r2SCAN+rVV10 with HSE06 band edges run on zincblende indium monoarsenide (F-43m), Mg-on-In substitution, at the allowed chemical potentials that minimize its formation energy finished: formation energy (charge 0, Fermi level at VBM) = 0.80 eV, formation energy (charge -1, Fermi level at VBM) = 0.82 eV
r2SCAN with HSE06 band edges run on ordered MgSn0.5Si0.5P2 (I-4), As-on-Si substitution, at the allowed chemical potentials that minimize its formation energy finished: formation energy (charge +1, Fermi level at VBM) = 0.14 eV, formation energy (charge 0, Fermi level at VBM) = 1.74 eV, formation energy (charge -1, Fermi level at VBM) = 3.75 eV
r2SCAN with HSE06 band edges run on Sr3P6O6N8 (P-3), Mn-on-Sr substitution, site 2d, (x, y, z) = (1/3, 2/3, 0.12), μi set by the compound's decomposition phases (remark: further charges may be stable) finished: formation energy (charge +2, Fermi level at VBM) = 3.23 eV, formation energy (charge +1, Fermi level at VBM) = 3.19 eV, formation energy (charge 0, Fermi level at VBM) = 2.90 eV, formation energy (charge -1, Fermi level at VBM) = 7.53 eV, formation energy (charge -2, Fermi level at VBM) = 12.04 eV, formation energy (charge -3, Fermi level at VBM) = 17.07 eV
r2SCAN with HSE06 band edges run on monoclinic zirconium(IV) oxide (P21/c), Cl-on-O substitution, crystallographic site 4e at (0.43, 0.17, 0.66), synthesis conditions most favoring the defect finished: formation energy (charge +1, Fermi level at VBM) = -1.97 eV, formation energy (charge 0, Fermi level at VBM) = 2.82 eV, formation energy (charge -1, Fermi level at VBM) = 8.03 eV